First-principles data

Compound & Symmetry & Case & Method & Remark & Result & experiment \\
\hline
NiCu$_{3}$ & P6$_{3}$/mmc & - & r²SCAN & metallic, and in good metals electrons carry most of the heat & electronic thermal conductivity from the Wiedemann–Franz law at room temperature 210 W/mK; B/G 3.17; v$_{l}$ 5.23 km/s; shear-wave speed c$_{s}$ 2.47 km/s; mean acoustic wave velocity 2.77 km/s; θ$_{D}$ 370 K; glass limit of κ$_{lat}$ 1.1 W/mK & - \\
Hf$_{2}$Zr$_{2}$Al$_{3}$ & P6/mmm & - & r²SCAN & metallic, and in good metals electrons carry most of the heat & electronic thermal conductivity from the Wiedemann–Franz law at room temperature 29 W/mK; B/G 1.24; v$_{l}$ 5.70 km/s; shear-wave speed c$_{s}$ 3.55 km/s; mean acoustic wave velocity 3.92 km/s; θ$_{D}$ 434 K; glass limit of κ$_{lat}$ 0.99 W/mK & - \\
ZrIr$_{2}$Zn & P4/mmm & - & r²SCAN & metallic, and in good metals electrons carry most of the heat & electronic thermal conductivity from the Wiedemann–Franz law at room temperature 75 W/mK; B/G 2.63; v$_{l}$ 4.78 km/s; shear-wave speed c$_{s}$ 2.40 km/s; mean acoustic wave velocity 2.69 km/s; θ$_{D}$ 322 K; glass limit of κ$_{lat}$ 0.86 W/mK & - \\
Ru$_{2}$Pt & I4/mmm & - & r²SCAN & metallic, and in good metals electrons carry most of the heat & electronic thermal conductivity from the Wiedemann–Franz law at room temperature 90 W/mK; B/G 1.72; v$_{l}$ 5.90 km/s; shear-wave speed c$_{s}$ 3.38 km/s; mean acoustic wave velocity 3.75 km/s; θ$_{D}$ 462 K; glass limit of κ$_{lat}$ 1.2 W/mK & - \\
SrMg$_{3}$Ag$_{2}$ & P6/mmm & - & r²SCAN & metallic, and in good metals electrons carry most of the heat & electronic thermal conductivity from the Wiedemann–Franz law at room temperature 70 W/mK; B/G 2.05; v$_{l}$ 4.06 km/s; shear-wave speed c$_{s}$ 2.21 km/s; mean acoustic wave velocity 2.46 km/s; θ$_{D}$ 253 K; glass limit of κ$_{lat}$ 0.56 W/mK & - \\
RuRh$_{2}$Ga$_{3}$ & P4/mmm & - & r²SCAN & metallic, and in good metals electrons carry most of the heat & electronic thermal conductivity from the Wiedemann–Franz law at room temperature 83 W/mK; B/G 2.25; v$_{l}$ 5.71 km/s; shear-wave speed c$_{s}$ 3.02 km/s; mean acoustic wave velocity 3.37 km/s; θ$_{D}$ 422 K; glass limit of κ$_{lat}$ 1.2 W/mK & - \\
yttrium dodecaboride & Fm-3m & - & r²SCAN & metallic, and in good metals electrons carry most of the heat & electronic thermal conductivity from the Wiedemann–Franz law at room temperature 83 W/mK; B/G 1.06; v$_{l}$ 12.1 km/s; shear-wave speed c$_{s}$ 7.82 km/s; mean acoustic wave velocity 8.58 km/s; θ$_{D}$ 1274 K; glass limit of κ$_{lat}$ 3.8 W/mK & Debye temperature 1040 K \\
LaPdIn$_{2}$ & Cmcm & - & r²SCAN & metallic, and in good metals electrons carry most of the heat & electronic thermal conductivity from the Wiedemann–Franz law at room temperature 9.4 W/mK; B/G 3.11; v$_{l}$ 3.65 km/s; shear-wave speed c$_{s}$ 1.73 km/s; mean acoustic wave velocity 1.95 km/s; θ$_{D}$ 202 K; glass limit of κ$_{lat}$ 0.48 W/mK & - \\
Mn2FeB2 & P4/mbm & - & r²SCAN & metallic, and in good metals electrons carry most of the heat & κ$_{e}$ at room temperature (Wiedemann–Franz, PBEsol) 23 W/mK; B/G 1.35; v$_{l}$ 7.93 km/s; shear-wave speed c$_{s}$ 4.84 km/s; mean acoustic wave velocity 5.35 km/s; θ$_{D}$ 767 K; glass limit of κ$_{lat}$ 2.3 W/mK & - \\
NbCuSi2 & P4/nmm & - & r²SCAN & metallic, and in good metals electrons carry most of the heat & electronic thermal conductivity from the Wiedemann–Franz law at room temperature 27 W/mK; B/G 1.51; v$_{l}$ 7.19 km/s; shear-wave speed c$_{s}$ 4.27 km/s; mean acoustic wave velocity 4.72 km/s; θ$_{D}$ 584 K; glass limit of κ$_{lat}$ 1.5 W/mK & - \\
ScAu$_{3}$ & Pmmn & - & r²SCAN & metallic, and in good metals electrons carry most of the heat & electronic thermal conductivity from the Wiedemann–Franz law at room temperature 51 W/mK; B/G 3.34; v$_{l}$ 3.58 km/s; shear-wave speed c$_{s}$ 1.66 km/s; mean acoustic wave velocity 1.86 km/s; θ$_{D}$ 212 K; glass limit of κ$_{lat}$ 0.56 W/mK & - \\
SrMgIn$_{2}$Al & I-4m2 & - & r²SCAN & metallic, and in good metals electrons carry most of the heat & electronic thermal conductivity from the Wiedemann–Franz law at room temperature 46 W/mK; B/G 1.38; v$_{l}$ 4.39 km/s; shear-wave speed c$_{s}$ 2.67 km/s; mean acoustic wave velocity 2.94 km/s; θ$_{D}$ 295 K; glass limit of κ$_{lat}$ 0.61 W/mK & - \\
HfTaW & Imma & - & r²SCAN & metallic, and in good metals electrons carry most of the heat & electronic thermal conductivity from the Wiedemann–Franz law at room temperature 24 W/mK; B/G 3.01; v$_{l}$ 4.22 km/s; shear-wave speed c$_{s}$ 2.03 km/s; mean acoustic wave velocity 2.28 km/s; θ$_{D}$ 254 K; glass limit of κ$_{lat}$ 0.65 W/mK & - \\
L12 trinickel silicide & - & at 300 K & r²SCAN & metallic, and in good metals electrons carry most of the heat; the lattice part leaves out scattering by electrons, so may be too high & electronic thermal conductivity from the Wiedemann–Franz law at room temperature 20 W/mK; lattice thermal conductivity 12 W/mK; phonon thermal conductivity of the isotopically pure crystal 12 W/mK; lattice thermal conductivity at a grain size of 100 nm 8.4 W/mK; phonon thermal diffusivity 3.2 mm²/s; constant-volume heat capacity 3.57 MJ/(m³ K); specific-heat-weighted anharmonic phonon linewidth in percent of frequency 2.0 & thermal conductivity 18.2 W/(m K) (293 K) \\
Y$_{2}$Cu$_{2}$In & P4/mbm & - & r²SCAN & metallic, and in good metals electrons carry most of the heat & electronic thermal conductivity from the Wiedemann–Franz law at room temperature 17 W/mK; B/G 2.35; v$_{l}$ 4.28 km/s; shear-wave speed c$_{s}$ 2.23 km/s; mean acoustic wave velocity 2.50 km/s; θ$_{D}$ 269 K; glass limit of κ$_{lat}$ 0.64 W/mK & - \\
Ca3ZnAl3Ge2 & P-62m & - & r²SCAN & metallic, and in good metals electrons carry most of the heat & electronic thermal conductivity from the Wiedemann–Franz law at room temperature 13 W/mK; B/G 1.36; v$_{l}$ 5.78 km/s; shear-wave speed c$_{s}$ 3.52 km/s; mean acoustic wave velocity 3.89 km/s; θ$_{D}$ 421 K; glass limit of κ$_{lat}$ 0.94 W/mK & - \\
BaMg6Ag4 & P-6m2 & - & r²SCAN & metallic, and in good metals electrons carry most of the heat & electronic thermal conductivity from the Wiedemann–Franz law at room temperature 32 W/mK; B/G 3.92; v$_{l}$ 3.66 km/s; shear-wave speed c$_{s}$ 1.60 km/s; mean acoustic wave velocity 1.80 km/s; θ$_{D}$ 189 K; glass limit of κ$_{lat}$ 0.47 W/mK & - \\